Simulation summary

We ran r²SCANh on Cu8Cd7PdAl8S24 (P1) and found that its unit cell volume (48 atoms) is 973.9 Å³ and its volume per atom is 20.29 Å³.

When monoclinic Cs2ZnGeS4 (C2) is calculated with r2SCAN, the conventional cell volume (16 atoms) is 503.2 Å³.

When monoclinic FeTiO3 (Cc) is calculated with r²SCAN+U, the unit cell volume (20 atoms) is 210.6 Å³ and the volume per atom is 10.53 Å³.

When LiAsF6 (R-3) is calculated with r2SCAN, the volume of the conventional unit cell (hexagonal axes) is 319.7 Å³ and the number of atoms in the cell is 24.

We ran r²SCAN+U on monoclinic Ca2CoReO6 (P21/c) and found that its conventional cell volume (20 atoms) is 231.0 Å³.

We ran r2SCAN on rhombohedral CdAl4Sb4Te (R3m) and found that its unit cell volume (hexagonal axes) is 913.6 Å³ and its number of formula units Z is 3.

We ran r²SCAN+rVV10 on monoclinic Cs3ScSb2Te6 (C2/m) and found that its unit-cell volume is 906.7 Å³ and its number of formula units Z is 2.

When cubic Mn3Be3C (Fd-3m) is calculated with r2SCAN, the cell volume is 1052 Å³ and the number of formula units Z is 16.